{"compound": "Mg3WO6", "space_group": "P21/c, #14", "method": "r2SCAN+U", "cell volume V (Z = 2) [Å³]": 204.4}
{"compound": "SrCu2Sb2", "space_group": "P-3m1", "method": "GGA-PBEsol", "cell volume V [Å³]": 119.6, "number of formula units Z": 1}